orthorhombic RbCuHfTe₂Se (Cmcm, #63); r²SCAN+rVV10; main component Vzz of the EFG tensor at Te: -6.39 ×10²¹ V/m²; quadrupole asymmetry parameter for tellurium: 0.91; main component Vzz of the EFG tensor at Se: -5.24 ×10²¹ V/m²; quadrupole asymmetry parameter for selenium: 0.45
cubic Cs₂NaPuBr₆ (Fm3̄m, #225); r²SCAN+U; energy above the hull (EAH): 0.0 meV/atom; calculated density: 4.43 g/cc
trigonal HfZr₃Sn₂N₂ (P3m1, #156); DFT (r2SCAN); E_f: -1.19 eV per atom
tetragonal Sr₂Zn₃SnGe₄ (P4̄m2, #115); DFT (r2SCAN); interband part of Im ε(ω) at a photon energy of 3 eV: 19; interband part of Im ε(ω) at a photon energy of 5 eV: 6.4
EuAl3(BO3)4 (C2); r²SCAN and HSE06; C44: 30.2 GPa; C55: 115 GPa; C66: 120 GPa; C15: -36.0 GPa; C25: -54.6 GPa; C35: -35.1 GPa
tetragonal NbV₅In₂ (I4/mmm, #139); DFT (r2SCAN); density of states within about 0.4 eV of the Fermi energy: 0.752 states/eV per atom; ω_max(Γ) of the simulation cell: 293.4 cm^-1; energy relative to the composition-weighted average of Nb₃In and V₃In in their P4/mmm forms: 31.22 meV/atom
triclinic SrPtH₂Cl₈ (P1̄, #2); r²SCAN+rVV10 shifted to the HSE06 gap; optical absorption edge at 1 μm⁻¹ (direct transitions only): 3.31 eV; calculated blueshift of the absorption onset from the bandgap: 0.27 eV; optical absorption edge at 10 μm⁻¹ (direct transitions only): 3.97 eV; direct absorption coefficient at 589 nm: 0.00 per μm; photovoltaic efficiency limit of a 0.5 μm film from direct optical transitions: 2.1 %
rhombohedral Y₉Sb₇O₂₄ (R3, #146); DFT (r2SCAN); E_f: -2.72 eV per atom